1. CuAu-type BiLi: DFT (r2SCAN) density of states within about 0.2 eV of the Fermi level 0.317 states/eV per atom, mean Fermi velocity 13.41 10⁵ m/s, shear modulus (Hill average) 14.00 GPa, Young's modulus (Hill average) 37.41 GPa, elastic constant C11 104.2 GPa, elastic constant C12 9.32 GPa
2. orthorhombic PtSi (Pnma): WC density of states within about 0.2 eV of the Fermi level 0.223 states/eV per atom
3. AuLi₃ (Fm3̄m), +1.5% uniaxial strain along [001]: DFT-PBEsol density of states within about 0.2 eV of the Fermi level 0.327 states/eV per atom, mean Fermi velocity 7.288 10⁵ m/s, Drude plasma energy (mean over directions) 5.943 eV, Drude plasma energy (in the basal plane) 5.934 eV, Drude plasma energy (along c) 5.961 eV, energy relative to the unstrained cell 0.087 meV/atom
4. MoNbN₂ (Pmm2): DFT-PBE density of states within about 0.2 eV of the Fermi level 0.390 states/eV per atom, mean Fermi velocity 4.599 10⁵ m/s
5. SnVSe₄ (P3̄m1), +1.5% uniaxial strain along [11-20]: PBE+D3(BJ) density of states within about 0.2 eV of the Fermi level 0.442 states/eV per atom, spin polarisation near the Fermi level 69.61 %, largest spin moment on one atom 1.270 μB, energy relative to the unstrained cell 1.033 meV/atom, uniaxial stress, positive in tension 0.965 GPa
6. VN (P6₃/mmc), on the lattice of MoN: DFT-PBEsol density of states within about 0.2 eV of the Fermi level 0.465 states/eV per atom, mean Fermi velocity 2.643 10⁵ m/s
7. W5Nb3 (R32): DFT-PBE density of states within about 0.2 eV of the Fermi level 0.779 states/eV per atom
8. CsCl-type ZnY, +2% biaxial strain in the (001) plane: DFT (r2SCAN) density of states within about 0.2 eV of the Fermi level 0.887 states/eV per atom, mean Fermi velocity 3.821 10⁵ m/s, Drude plasma energy (mean over directions) 4.462 eV, Drude plasma energy (in the basal plane) 4.539 eV, Drude plasma energy (along c) 4.306 eV, resistivity times mean free path, ρλ (mean over directions) 11.53 10⁻¹⁶ Ω m²
9. HfN (P6₃/mmc), on the lattice of NbN: optB86b-vdW density of states within about 0.2 eV of the Fermi level 0.300 states/eV per atom, mean Fermi velocity 5.427 10⁵ m/s
10. Cr3Ga (Pm-3n): DFT (LDA) density of states within about 0.2 eV of the Fermi level 0.655 states/eV per atom
11. C49 TiSi₂ (Cmcm): LAK density of states within about 0.2 eV of the Fermi level 0.236 states/eV per atom
12. TiMoC₂ (R3̄m), on the lattice of MoVC2: SCAN density of states within about 0.2 eV of the Fermi level 0.299 states/eV per atom, mean Fermi velocity 5.824 10⁵ m/s
13. D022 VAl3 (I4/mmm): AM05 (remark: doubtful) density of states within about 0.2 eV of the Fermi level 0.208 states/eV per atom
14. A7 Sb: DFT-PBEsol (remark: doubtful) density of states within about 0.2 eV of the Fermi level 0.082 states/eV per atom, Drude plasma energy (mean over directions) 2.505 eV, Drude plasma energy (in the basal plane) 2.728 eV, resistivity times mean free path, ρλ (in the basal plane) 62.94 10⁻¹⁶ Ω m²
15. rock salt NbC (Fm3̄m), +1.5% uniaxial strain along [001], other dimensions held: PW91 density of states within about 0.2 eV of the Fermi level 0.370 states/eV per atom, mean Fermi velocity 8.016 10⁵ m/s
16. CoO₂, two-dimensional structure, two layers, parallel, O over Co: rev-vdW-DF2 density of states within about 0.2 eV of the Fermi level 0.820 states/eV per atom, spin polarisation near the Fermi level -62.53 %, largest spin moment on one atom 0.690 μB, binding energy of the two layers 0.298 J/m²
17. AgYLiP₂ (Pmmm): optB88-vdW density of states within about 0.2 eV of the Fermi level 0.378 states/eV per atom
18. TiSe (P-6m2), on the lattice of TiS: DFT-PBEsol density of states within about 0.2 eV of the Fermi level 0.167 states/eV per atom, mean Fermi velocity 2.688 10⁵ m/s
19. D022 Al₃Ti (I4/mmm): AM05 density of states within about 0.2 eV of the Fermi level 0.432 states/eV per atom, mean Fermi velocity 4.680 10⁵ m/s
20. RuRh (P3m1), on the lattice of RhCu: DFT (LDA) density of states within about 0.2 eV of the Fermi level 0.899 states/eV per atom, mean Fermi velocity 5.335 10⁵ m/s
21. Sn₄Cu₃Pt (P2/m): rVV10 density of states within about 0.2 eV of the Fermi level 0.335 states/eV per atom
22. MoNb (P2₁/m): DFT-PBEsol density of states within about 0.2 eV of the Fermi level 0.621 states/eV per atom, mean Fermi velocity 6.552 10⁵ m/s, shear modulus (Hill average) 82.60 GPa, Young's modulus (Hill average) 221.3 GPa, Drude plasma energy (mean over directions) 7.997 eV, resistivity times mean free path, ρλ (mean over directions) 6.600 10⁻¹⁶ Ω m²
23. rutile RuO₂, +1% uniaxial strain along [110]: DFT (r2SCAN) density of states within about 0.2 eV of the Fermi level 0.498 states/eV per atom, Drude plasma energy (mean over directions) 3.455 eV, resistivity times mean free path, ρλ (mean over directions) 13.57 10⁻¹⁶ Ω m², energy relative to the unstrained cell 1.453 meV/atom, uniaxial stress, positive in tension 4.492 GPa [measured: unstrained RuO2 (P42/mnm): plasma energy = 5.22 eV (Drude term of Drude-Lorentz fit, bulk)]
24. InCuAu (F4̄3m): DFT-PBE density of states within about 0.2 eV of the Fermi level 0.402 states/eV per atom, mean Fermi velocity 10.79 10⁵ m/s
25. Nb: DFT-PBE density of states within about 0.2 eV of the Fermi level 1.550 states/eV per atom, mean Fermi velocity 5.507 10⁵ m/s
26. InAsAlP₃ (P3m1): DFT (r2SCAN) (remark: doubtful) density of states within about 0.2 eV of the Fermi level 0.160 states/eV per atom
27. NiCoGe₂Si₂(112̄0) (R3̄m), 7.7 Å film: DFT-PBEsol density of states within about 0.2 eV of the Fermi level 0.434 states/eV per atom
28. Co₂YB₂ (I4/mmm): DFT (LDA) density of states within about 0.2 eV of the Fermi level 0.317 states/eV per atom
29. Al₃Ag (Pm3̄m), on the lattice of CuAl3: DFT (r2SCAN) density of states within about 0.2 eV of the Fermi level 0.325 states/eV per atom
30. Hf2NbCN2 (P3m1): DFT-PBEsol density of states within about 0.2 eV of the Fermi level 0.290 states/eV per atom, shear modulus (Hill average) 183.4 GPa, Young's modulus (Hill average) 452.3 GPa, elastic constant C11 515.6 GPa, elastic constant C12 143.6 GPa, elastic constant C13 187.3 GPa
31. IrRhO₄ (Cmmm): DFT-PBE density of states within about 0.2 eV of the Fermi level 0.548 states/eV per atom, shear modulus (Hill average) 99.82 GPa, Young's modulus (Hill average) 264.2 GPa
32. B2 MgY: DFT-PBEsol density of states within about 0.2 eV of the Fermi level 1.270 states/eV per atom, mean Fermi velocity 2.931 10⁵ m/s, shear modulus (Hill average) 21.71 GPa, Young's modulus (Hill average) 55.83 GPa, elastic constant C11 54.45 GPa, elastic constant C12 37.88 GPa [measured: shear modulus = 26.8 GPa (Voigt average from measured stiffnesses), C11 = 53.3 GPa, C12 = 36.4 GPa]